Calculated properties

Calculations on Hf2VS6 (R-3, rhombohedral) (under 1 GPa) with PBEsol+DMFT yield a coefficient of the T-linear term in the electronic heat capacity of 43.425 mJ/(mol K²).
With PBEsol+DMFT, we obtain for B19 TiAu a coefficient of the T-linear term in the electronic heat capacity of 13.220 mJ/(mol K²).
Calculations on W3MoSi2 (Fmm2, orthorhombic) with PBEsol+DMFT yield a coefficient of the T-linear term in the electronic heat capacity of 9.156 mJ/(mol K²).
With PBEsol+DMFT, we obtain for the (001) surface of TiNb2Mo6 (P-1, triclinic) (15.1 Å thin film) a coefficient of the T-linear term in the electronic heat capacity of 18.468 mJ/(mol K²).
With PBEsol+DMFT, we obtain for TaIrRh (P6_3/mmc, hexagonal) a coefficient of the T-linear term in the electronic heat capacity of 4.926 mJ/(mol K²).
With PBEsol+DMFT, we obtain for Ta3RhCo4Ir4 (P2/m) a coefficient of the T-linear term in the electronic heat capacity of 22.45 mJ/(mol K²).
With PBEsol+DMFT, we obtain for the (110) surface of W3Cr (Fm-3m, cubic) (4.4 Å thin film) a coefficient of the T-linear term in the electronic heat capacity of 14.192 mJ/(mol K²).
Calculations on Heusler NbCo2Al (Fm-3m, cubic) with PBEsol+DMFT yield a coefficient of the T-linear term in the electronic heat capacity of 25.900 mJ/(mol K²).
Calculations on Pt6Pd5Si (Cmmm) with PBEsol+DMFT yield a coefficient of the T-linear term in the electronic heat capacity of 32.71 mJ/(mol K²).
With PBEsol+DMFT, we obtain for SrIrPdGa2 (I-4m2, tetragonal) a coefficient of the T-linear term in the electronic heat capacity of 5.580 mJ/(mol K²).
Calculations on Co5Pd (P4/mmm, tetragonal) with PBEsol+DMFT yield a coefficient of the T-linear term in the electronic heat capacity of 102.72 mJ/(mol K²).
With PBEsol+DMFT, we obtain for B20 MnSi a coefficient of the T-linear term in the electronic heat capacity of 13.106 mJ/(mol K²). Experiment gives MnSi (P213) a Sommerfeld coefficient of 36 mJ/(mol K²) (B20, helical magnetic state).
Calculations on NiAs-type NbS (under 5 GPa) with PBEsol+DMFT yield a coefficient of the T-linear term in the electronic heat capacity of 3.534 mJ/(mol K²).
With PBEsol+DMFT, we obtain for RbTcF6 (Fm-3m, cubic) (remark: doubtful: the run may have ended in a false, metastable or unconverged electronic or spin state) a coefficient of the T-linear term in the electronic heat capacity of 453.60 mJ/(mol K²).
With PBEsol+DMFT, we obtain for NbRhCoCu (F-43m) a coefficient of the T-linear term in the electronic heat capacity of 4.196 mJ/(mol K²).
With PBEsol+DMFT, we obtain for NbTi2O6 (P-31m) a coefficient of the T-linear term in the electronic heat capacity of 22.023 mJ/(mol K²).